With r2SCAN+SOC, we obtain for Ti2Ta2Zn [Fmmm, No. 69] a conventional cell volume (Z = 4) of 338.0 Å³. Calculations on aluminium oxide [R3m, No. 160] with vdW-DF yield a cell volume (hexagonal axes, 15 atoms) of 142.8 Å³ and a volume per atom of 9.518 Å³. Calculations on PdIn [Pm-3m] with DFT (LDA) yield a cell volume of 33.22 Å³ and a number of formula units Z of 1. Calculations on NbCoSi [R-3m, No. 166] with DFT-HSE06 yield a volume of the unit cell (hexagonal axes, 18 atoms) of 268.0 Å³. With PET-OMAD-S (machine-learned potential), we obtain for germanium carbide [Iba2, No. 45] a volume of the unit cell of 183.2 Å³ and a number of formula units Z of 8. Calculations on K3TlF4 [Pm-3m, No. 221] with DFT-HSE06 yield a volume of the unit cell (8 atoms) of 162.7 Å³. Calculations on Au2In3Sb [P-4m2, No. 115] with DFT-HSE06 yield a unit-cell volume of 147.3 Å³ and a number of formula units Z of 1. Calculations on AuAl [P-6m2] with EAM (force field) yield a unit cell volume of 38.60 Å³ and a number of formula units Z of 1.